We ran r2SCAN on VFe2P (No. 139) and found that its density ρ is 7.39 g/cm3, its E_compound − E_competing phases is 335 meV per atom, its crystal binding energy relative to isolated atoms is 4.54 eV/atom and its DOS at the Fermi level is 0.42 per eV per atom.

We ran PBEsol on BAl2P2As (No. 119) (remark: doubtful) and found that its orientationally averaged electronic relative permittivity εr,∞ is 10.48 and its orientationally averaged refractive index in the long-wavelength limit is 3.238.